DFT results

Task: estimate the DFT (r2SCAN) result for GaVIr2 (I4/mmm, no. 139).
Answer: cell volume V (8 atoms) 110.8 Å³

Q: What does SevenNet-l3i5+D3(BJ) (machine-learned potential) give for cinnabar HgTe?
A: The cell volume V is 180.7 Å³, the number of formula units Z is 3 and the volume per atom is 30.11 Å³.